When non-crystalline indium tin oxide (Sn/(In+Sn) = 0.33) is calculated with r²SCAN+rVV10 (remark: a learned potential made the glass; this method failed its lab check; its conductivities tend to be low), the Allen–Feldman thermal conductivity κ_AF at T = 100 K is 0.445 W m⁻¹ K⁻¹, the Allen–Feldman thermal conductivity κ_AF at T = 150 K is 0.586 W m⁻¹ K⁻¹, the Allen–Feldman thermal conductivity κ_AF at T = 200 K is 0.685 W m⁻¹ K⁻¹, the Allen–Feldman thermal conductivity κ_AF at T = 250 K is 0.753 W m⁻¹ K⁻¹, the Allen–Feldman thermal conductivity κ_AF at T = 400 K is 0.857 W m⁻¹ K⁻¹ and the Allen–Feldman thermal conductivity κ_AF at T = 500 K is 0.887 W m⁻¹ K⁻¹.
We ran r²SCAN+rVV10 on amorphous Al38La32Hf30 oxide (remark: a learned potential made the glass; this method failed its lab check; its conductivities tend to be low) and found that its Allen–Feldman thermal conductivity κ_AF at T = 600 K is 0.906 W m⁻¹ K⁻¹.
When non-crystalline Zr0.53Ta0.4Lu0.07O2.16 is calculated with r²SCAN+rVV10 (remark: a learned potential made the glass; this method failed its lab check; its conductivities tend to be low), the Allen–Feldman thermal conductivity κ_AF at T = 600 K is 0.983 W m⁻¹ K⁻¹.
When non-crystalline Ge0.38Se0.34As0.28 is calculated with r²SCAN+rVV10 (remark: a learned potential made the glass; this method failed its lab check; its conductivities tend to be low), the Allen–Feldman thermal conductivity κ_AF at T = 600 K is 0.205 W m⁻¹ K⁻¹.
We ran r²SCAN+rVV10 on amorphous La50Bi39Hf11 oxide (remark: a learned potential made the glass; this method failed its lab check; its conductivities tend to be low) and found that its Allen–Feldman thermal conductivity κ_AF at T = 600 K is 0.680 W m⁻¹ K⁻¹.
When non-crystalline BNH (atomic ratio B:N:H = 57:31:12, ρ = 2.640 g/cm³) is calculated with r²SCAN+rVV10 (remark: a learned potential made the glass; this method failed its lab check; its conductivities tend to be low), the Allen–Feldman thermal conductivity κ_AF at T = 100 K is 0.488 W m⁻¹ K⁻¹, the Allen–Feldman thermal conductivity κ_AF at T = 150 K is 0.900 W m⁻¹ K⁻¹, the Allen–Feldman thermal conductivity κ_AF at T = 200 K is 1.30 W m⁻¹ K⁻¹, the Allen–Feldman thermal conductivity κ_AF at T = 250 K is 1.64 W m⁻¹ K⁻¹, the Allen–Feldman thermal conductivity κ_AF at T = 400 K is 2.34 W m⁻¹ K⁻¹ and the Allen–Feldman thermal conductivity κ_AF at T = 500 K is 2.60 W m⁻¹ K⁻¹.
When non-crystalline Se0.4Sb0.25As0.23Ge0.12 is calculated with r²SCAN+rVV10 (remark: a learned potential made the glass; this method failed its lab check; its conductivities tend to be low), the Allen–Feldman thermal conductivity κ_AF at T = 600 K is 0.152 W m⁻¹ K⁻¹.
When amorphous Ta45Te55 oxide is calculated with r²SCAN+rVV10 (remark: a learned potential made the glass; this method failed its lab check; its conductivities tend to be low), the Allen–Feldman thermal conductivity κ_AF at T = 100 K is 0.300 W m⁻¹ K⁻¹, the Allen–Feldman thermal conductivity κ_AF at T = 150 K is 0.395 W m⁻¹ K⁻¹, the Allen–Feldman thermal conductivity κ_AF at T = 200 K is 0.462 W m⁻¹ K⁻¹, the Allen–Feldman thermal conductivity κ_AF at T = 250 K is 0.510 W m⁻¹ K⁻¹, the Allen–Feldman thermal conductivity κ_AF at T = 400 K is 0.592 W m⁻¹ K⁻¹ and the Allen–Feldman thermal conductivity κ_AF at T = 500 K is 0.619 W m⁻¹ K⁻¹.
When non-crystalline hafnium scandium oxynitride (Hf0.82Sc0.18O1.296N0.409) is calculated with r²SCAN+rVV10 (remark: a learned potential made the glass; this method failed its lab check; its conductivities tend to be low), the Allen–Feldman thermal conductivity κ_AF at T = 600 K is 0.965 W m⁻¹ K⁻¹.
When non-crystalline BCNH (atomic ratio B:C:N:H = 49:24:10:17, ρ = 2.634 g/cm³) is calculated with r²SCAN+rVV10 (remark: a learned potential made the glass; the glass is under strong stress; this method failed its lab check; its conductivities tend to be low), the Allen–Feldman thermal conductivity κ_AF at T = 100 K is 0.463 W m⁻¹ K⁻¹, the Allen–Feldman thermal conductivity κ_AF at T = 150 K is 0.849 W m⁻¹ K⁻¹, the Allen–Feldman thermal conductivity κ_AF at T = 200 K is 1.21 W m⁻¹ K⁻¹, the Allen–Feldman thermal conductivity κ_AF at T = 250 K is 1.52 W m⁻¹ K⁻¹, the Allen–Feldman thermal conductivity κ_AF at T = 400 K is 2.13 W m⁻¹ K⁻¹ and the Allen–Feldman thermal conductivity κ_AF at T = 500 K is 2.35 W m⁻¹ K⁻¹.
We ran r²SCAN+rVV10 on non-crystalline Ta0.77Y0.23Ox (remark: a learned potential made the glass; this method failed its lab check; its conductivities tend to be low) and found that its Allen–Feldman thermal conductivity κ_AF at T = 100 K is 0.378 W m⁻¹ K⁻¹, its Allen–Feldman thermal conductivity κ_AF at T = 150 K is 0.510 W m⁻¹ K⁻¹, its Allen–Feldman thermal conductivity κ_AF at T = 200 K is 0.605 W m⁻¹ K⁻¹, its Allen–Feldman thermal conductivity κ_AF at T = 250 K is 0.674 W m⁻¹ K⁻¹, its Allen–Feldman thermal conductivity κ_AF at T = 400 K is 0.790 W m⁻¹ K⁻¹ and its Allen–Feldman thermal conductivity κ_AF at T = 500 K is 0.827 W m⁻¹ K⁻¹.
We ran r²SCAN+rVV10 on non-crystalline Si0.44B0.37P0.19O1.91 (remark: a learned potential made the glass; this method failed its lab check; its conductivities tend to be low) and found that its Allen–Feldman thermal conductivity κ_AF at T = 100 K is 0.348 W m⁻¹ K⁻¹, its Allen–Feldman thermal conductivity κ_AF at T = 150 K is 0.472 W m⁻¹ K⁻¹, its Allen–Feldman thermal conductivity κ_AF at T = 200 K is 0.563 W m⁻¹ K⁻¹, its Allen–Feldman thermal conductivity κ_AF at T = 250 K is 0.631 W m⁻¹ K⁻¹, its Allen–Feldman thermal conductivity κ_AF at T = 400 K is 0.762 W m⁻¹ K⁻¹ and its Allen–Feldman thermal conductivity κ_AF at T = 500 K is 0.815 W m⁻¹ K⁻¹.